Task: estimate the r²SCAN result for PdPtCu2 (space group Fm-3m).
Answer: unit cell volume 213.0 Å³ and number of atoms in the cell 16

Task: estimate the r2SCAN+U result for Ni₂Hf₂Ti₃O₁₂ (space group Pc).
Answer: unit cell volume 417.6 Å³ and number of formula units Z 2

Task: estimate the rev-vdW-DF2 result for SnZnO₂ (space group P4mm).
Answer: unit cell volume (Z = 1) 69.07 Å³

Q: What does r²SCAN give for Sc₃Ru₃Sn₂Si (space group P6̄2m)?
A: The unit cell volume is 157.4 Å³ and the number of atoms in the cell is 9.

Task: estimate the GGA-PBEsol result for InGaPAs (space group R3m).
Answer: unit cell volume (hexagonal axes) 288.2 Å³, number of formula units Z 3 and volume per atom 24.02 Å³

Q: What does r2SCAN+D3(BJ) give for C18H12N6NiS4 (space group P-1)?
A: The unit cell volume is 500.9 Å³, the number of formula units Z is 1 and the volume per atom is 12.22 Å³.

Q: What does HSEsol give for Al2Te2Se (space group Imm2)?
A: The unit cell volume (Z = 2) is 293.9 Å³ and the volume per atom is 29.39 Å³.

Task: estimate the GGA-PBE result for Cs4AuTlSn3 (space group Cc).
Answer: unit cell volume (Z = 4) 1636 Å³ and volume per atom 45.44 Å³

Q: What does HSE give for Ba₂SrCa₇Mg₂ (space group I4mm)?
A: The unit cell volume is 1069 Å³ and the number of formula units Z is 2.

Q: What does PET-OMAD-S (machine-learned potential) give for W₂MoS₉ (space group Cmmm)?
A: The unit cell volume is 647.8 Å³ and the number of atoms in the cell is 24.

Q: What does GGA-PBE give for LN (space group C2/m)?
A: The unit cell volume is 253.4 Å³ and the number of atoms in the cell is 20.

Task: estimate the r²SCAN result for Sc₃B₅O₁₂ (space group Pmna).
Answer: unit cell volume (Z = 4) 673.6 Å³

Task: estimate the r²SCAN result for Th₂NAsO (space group P3m1).
Answer: unit cell volume 99.72 Å³ and number of formula units Z 1

Q: What does SOGGA give for Co4P4Te3Se (space group Pc)?
A: The unit cell volume is 374.1 Å³ and the number of formula units Z is 2.

Task: estimate the HISS result for Mg₂Pb₅S₄Se₃ (space group R3m).
Answer: unit cell volume (hexagonal axes) 1050 Å³, number of atoms in the cell 42 and volume per atom 25.00 Å³

Q: What does r2SCAN+rVV10 give for Ca2NH (space group R-3m)?
A: The unit cell volume (hexagonal axes, Z = 3) is 189.2 Å³ and the volume per atom is 15.77 Å³.